First-principles data

formula & space group & case & functional & result & measured \\
\hline
TiTaAl2 & Cmmm & - & PBEsol+DMFT & Sommerfeld parameter γ 7.588 mJ/(mol K²) & - \\
Mn3O2F4 & P42/mnm & - & harmonic phonons (r2SCAN, with PBEsol+U's Born charges) & upper edge divided by lower edge of the lowest-frequency gap in the r2SCAN phonon spectrum (set to 1 without a gap) 1.07; zero-point energy (ZPE) calculated with r2SCAN 57.1 meV per atom; vibrational entropy S_vib at 298 K (r2SCAN) 191.7 J/(mol K); harmonic heat capacity CV at 298 K (r2SCAN) 183.6 J/(mol K) & - \\
m-Co4Al13 & C2/m & - & r2SCAN meta-GGA & ΔE_hull 5 meV per atom; cohesive energy of the solid 4.20 eV atom⁻¹; DOS at the Fermi level 0.31 per eV per atom; γ_bare 12.2 mJ/(mol K²); crystal density 4.09 g cm⁻³ & Co4Al13 (orthorhombic, Pmn21): density 3.966 g/cm³ (single crystal, X-ray) \\
NbNi2Si2 & I4/mmm & - & DFT (PBEsol) & lowest zone-center optical phonon frequency (negative if imaginary) 161.6 cm⁻¹; linear CTE α_avg (300 K) 7.955 10⁻⁶/K; average Grüneisen parameter at 300 K 1.740; heat capacity Cp at 300 K 110.25 J/(mol K); absolute entropy at 298.15 K 122.35 J/(mol K) & - \\
Sn5Sb4As & I4/mmm & - & r2SCAN+rVV10 & ΔE_hull 23 meV per atom; cohesive energy of the solid 3.16 eV atom⁻¹; DOS at the Fermi level 0.35 per eV per atom; γ_bare 8.3 mJ/(mol K²); crystal density 6.98 g cm⁻³; formation energy with SOC -0.004 eV atom⁻¹ & - \\
W2VSnS8 & Imm2 & - & PBEsol+DMFT & Sommerfeld parameter γ 31.72 mJ/(mol K²) & - \\
Ho3Mn3Ga2Si & P-62m & - & r2SCAN meta-GGA & ΔE_hull 26 meV per atom; DOS at the Fermi level 0.46 per eV per atom; γ_bare 9.81 mJ/(mol K²); crystal density 7.76 g cm⁻³; net moment of the non-4f electrons 0.00 μB per formula unit & - \\
La2Pt4ZnAs3 & P-4m2 & - & r2SCAN meta-GGA & ΔE_hull 108 meV per atom; cohesive energy of the solid 5.08 eV atom⁻¹; DOS at the Fermi level 0.44 per eV per atom; γ_bare 10.4 mJ/(mol K²); crystal density 11.47 g cm⁻³; formation energy with SOC -0.987 eV atom⁻¹ & - \\
BaMgAgAu & R3m & - & r2SCAN meta-GGA & ΔE_hull 28 meV per atom; cohesive energy of the solid 3.00 eV atom⁻¹; DOS at the Fermi level 0.53 per eV per atom; γ_bare 4.96 mJ/(mol K²); crystal density 6.99 g cm⁻³; formation energy with SOC -0.492 eV atom⁻¹ & - \\
Bi3Te4 & R-3m & - & r2SCAN+rVV10 & ΔE_hull 68 meV per atom; cohesive energy of the solid 2.71 eV atom⁻¹; DOS at the Fermi level 0.47 per eV per atom; γ_bare 7.77 mJ/(mol K²); crystal density 7.83 g cm⁻³; formation energy with SOC -0.165 eV atom⁻¹ & - \\
Ga2SiO4F2 & Pnma & - & r2SCAN meta-GGA & isochoric heat capacity CV at T = 50 K 13.5 J/(mol K); isochoric heat capacity CV at T = 100 K 52.2 J/(mol K); isochoric heat capacity CV at T = 200 K 117.9 J/(mol K); isochoric heat capacity CV at T = 298 K 156.6 J/(mol K); isochoric heat capacity CV at T = 600 K 201.6 J/(mol K); isochoric heat capacity CV at T = 1000 K 215.1 J/(mol K) & - \\
Ta2TiWCo8 & P-4m2 & at 6 GPa & PBEsol+DMFT & Sommerfeld parameter γ 75.28 mJ/(mol K²) & - \\